{"formula": "CsKNaSb", "sg": "P-3m1", "xc": "r²SCAN+rVV10", "field gradient Vzz (Sb) [×10²¹ V/m²]": -0.90, "field gradient's asymmetry (Sb)": 0.00, "quadrupole coupling size (Sb) [MHz]": 11.8, "highest NQR line (Sb) [MHz]": 3.54}
{"formula": "LuO3Pr perovskite", "xc": "r²SCAN", "hole mass (along a) [m_e]": 1.5, "hole mass (along b) [m_e]": 2.2, "hole mass (along c) [m_e]": 2.7}
{"formula": "I8Na3Tl3V", "sg": "#166", "xc": "r²SCAN+U+rVV10", "calculated least direct gap [eV]": 2.85, "calculated band gap with spin-orbit coupling [eV]": 2.59}
{"formula": "Ruddlesden–Popper Ba3O7Sn2", "xc": "HSE", "magnetic moment [μB per atom]": 0.00}